DFT results

Within DFT-HSE06, PtTi3Te6 [R-3] is found to have a calculated E_g (with SOC) of 0.00 eV. NiPSb [P213, #198] was studied in DFT-HSE06, where its calculated E_g (with SOC) equals 0.00 eV.